First-principles data

BaYCuFeO5 (103) in P4mm, terminated by O over Cu, half a plane of O and YO and, on the other side, terminated by half a plane of O over Ba, O and Fe by r2SCAN+U -> average surface formation energy 1.05 J/m², mean tensile surface stress averaged over in-plane directions 1.1 N/m
BaZn(BO3)F (11-22) in P-6, terminated by O over O and BaZnBF and, on the other side, terminated by O over BaZnBF by r²SCAN -> average surface formation energy 0.83 J/m², height of occupied surface states above the valence-band maximum (VBM) 0.39 eV, unoccupied surface-state position below the conduction band edge 0.15 eV, mean tensile surface stress averaged over in-plane directions 0.0 N/m
Ti3WB4 (100) in Pm, terminated by TiB over Ti and, on the other side, terminated by B over Ti and W by r²SCAN -> average surface formation energy 3.24 J/m², mean tensile surface stress averaged over in-plane directions 1.3 N/m
L12 NbRu3 in Pm-3m, (100) surface, ending in NbRu over 2 Ru and, on the other side, ending in 2 Ru over NbRu by r²SCAN -> average surface formation energy 2.98 J/m², mean tensile surface stress averaged over in-plane directions 3.4 N/m
Th6Mg23 (100) in Fm-3m, terminated by 4 Mg over 4 Mg and Th and, on the other side, terminated by Th4Mg3 over 4 Mg by r²SCAN -> average surface formation energy 0.99 J/m², mean tensile surface stress averaged over in-plane directions 0.8 N/m
C14 Laves phase NbFe2 (10-11) in P63/mmc, terminated by Nb over Fe and, on the other side, terminated by Nb over 2 Fe by r²SCAN -> average surface formation energy 2.74 J/m², mean tensile surface stress averaged over in-plane directions 1.6 N/m
SiO2 (001) in Cc, terminated by half a plane of O over Si, O and O by r²SCAN -> average surface formation energy 1.39 J/m², height of occupied surface states above the valence-band maximum (VBM) 3.54 eV, unoccupied surface-state position below the conduction band edge 0.93 eV, mean tensile surface stress averaged over in-plane directions 1.0 N/m; vs experiment: SiO2 (phase not stated): mean surface energy 0.2577 J/m² (powder, filler surface in air, sum of dispersion and polar components, gravimetric wetting measurement)
Fe3CoB4 (012) in Pm, terminated by 2 B over FeCo and, on the other side, terminated by 2 B over 2 Fe by r²SCAN -> average surface formation energy 2.13 J/m², mean tensile surface stress averaged over in-plane directions 4.2 N/m
C16H26Cu2N4O12 (001) in P-1, terminated by H (out of H2O) over CN and CH3 and, on the other side, terminated by H over H, H, C, O, HO (out of H2O) and C2H by r2SCAN+rVV10 -> average surface formation energy 0.23 J/m², mean tensile surface stress averaged over in-plane directions 0.2 N/m
Ca3Mo2O7 (100) in Cc, terminated by O over Ca by r2SCAN+U -> average surface formation energy 0.91 J/m², mean tensile surface stress averaged over in-plane directions 0.6 N/m
SrCu2(BO3)2 (101) in I-42m, terminated by CuO2 over O and, on the other side, terminated by O over Cu by r²SCAN -> average surface formation energy 0.54 J/m², height of occupied surface states above the valence-band maximum (VBM) 0.17 eV, unoccupied surface-state position below the conduction band edge 0.44 eV, mean tensile surface stress averaged over in-plane directions 0.0 N/m
Hf3InB (100) in Pm-3m, terminated by Hf2B over HfIn and, on the other side, terminated by HfIn over Hf2B by r²SCAN -> average surface formation energy 1.88 J/m², mean tensile surface stress averaged over in-plane directions 1.7 N/m